- La3Fe (space group Cmcm): r²SCAN resistivity times mean free path along worst axis 43.1 ×10⁻¹⁶ Ω m²
- KHgIn3 (space group I4mm): r²SCAN resistivity times mean free path along worst axis 19.6 ×10⁻¹⁶ Ω m²
- TaSe2S (space group Cmcm): r2SCAN+rVV10 resistivity times mean free path along worst axis 162 ×10⁻¹⁶ Ω m²
- Sc8NSe3S3 (space group R-3m): r²SCAN resistivity times mean free path along worst axis 69.0 ×10⁻¹⁶ Ω m²
- ZrAuZn3 (space group P2_1/m): r²SCAN resistivity times mean free path along worst axis 35.8 ×10⁻¹⁶ Ω m²
- La2RhTe (space group R-3m): r2SCAN+rVV10 resistivity times mean free path along worst axis 21.2 ×10⁻¹⁶ Ω m²
- Zr9TiIn2 (space group P4/mmm): r²SCAN resistivity times mean free path along worst axis 25.9 ×10⁻¹⁶ Ω m²
- SrCaPdZn (space group R3m): r2SCAN+rVV10 resistivity times mean free path along worst axis 19.8 ×10⁻¹⁶ Ω m²